Computed values

Task: estimate the r2SCAN meta-GGA result for AuAg4Sr in P-6m2.
Answer: ρ 9.21 g/cm3, decomposition energy ΔEd (compound minus competing phases) 8 meV per atom, atomisation energy per atom 3.06 eV atom⁻¹ and DOS(EF) 0.35 per eV per atom

Task: estimate the GGA-PBEsol result for Ru5TcB12 in P-62m.
Answer: ρ 7.72 g/cm3, decomposition energy ΔEd (compound minus competing phases) -1 meV per atom and DOS(EF) 0.29 per eV per atom

Q: What does r2SCAN meta-GGA give for W2Fe8Si5 in P42/mnm?
A: The ρ is 8.75 g/cm3, the atomisation energy per atom is 5.23 eV atom⁻¹ and the DOS(EF) is 0.502 per eV per atom.

Task: estimate the r²SCAN+rVV10 result for amorphous Si0.6Al0.21Ca0.19O1.705 (remark: a learned potential made the glass).
Answer: mass density 2.618 g/cm3, elastic modulus 82.389 GPa, average cation coordination number 4.482, average nearest-neighbor bond length 1.868 Å and formation energy relative to the pure elements -3.099 eV atom⁻¹

Q: What does a learned potential give for amorphous Si0.65Al0.29Ta0.06O1.885?
A: The mass density is 2.643 g/cm3, the atomic density is 68.499 atoms/nm³ and the average cation coordination number is 4.099.

Q: What does r²SCAN+U give for Cu2Co3O5 in P3m1?
A: The ρ is 6.24 g/cm3 and the decomposition energy ΔEd (compound minus competing phases) is 47 meV per atom.

Task: estimate the r2SCAN meta-GGA result for IrTi5 in P4/mmm.
Answer: ρ 7.300 g/cm3, mean nearest-neighbour (NN) spacing 2.752 Å, a 3.039 Å, lattice parameter c 10.63 Å and closest interatomic contact involving iridium 2.676 Å

Q: What does r2SCAN meta-GGA give for Al2AuBa2 in R-3m?
A: The ρ is 4.991 g/cm3, the mean nearest-neighbour (NN) spacing is 2.946 Å, the a is 4.396 Å, the lattice parameter c is 31.35 Å and the Au-site bond length averaged over the 6 nearest neighbours is 2.628 Å.